Computed values

Formula & Symmetry & Method & Remark & Undoped Seebeck coefficient (300 K) [μV/K] & Undoped Seebeck coefficient (600 K) [μV/K] & Undoped Seebeck coefficient (900 K) [μV/K] \\
\hline
CdIn4As4S & R3m & r2SCAN with spin–orbit coupling & The undoped crystal's own electrons and holes change the coefficient by 10 μV/K or more up to 10¹⁸ per cm³ at 300 K, up to 10¹⁹ at 600 K and up to 10²⁰ at 900 K, and the second set's often at heavier doping and lower temperature too. Those values, of which some even have their sign reversed, hang on the gap, and on giving electrons and holes the same relaxation time. r2SCAN usually makes a gap too narrow. HSE06 gives these bands a gap of 0.39 eV & -138 & -115 & -107 \\